Calculated properties

Compound; Symmetry; Method; Remark; Magnetic moment [μB per formula unit]
o-FeLuO3; -; r²SCAN; other calculations of this phase find no net moment; 5.00
trigonal barium strontium manganese oxide (Ba4SrMn2O9); P321, trigonal; r²SCAN+U; -; 0.00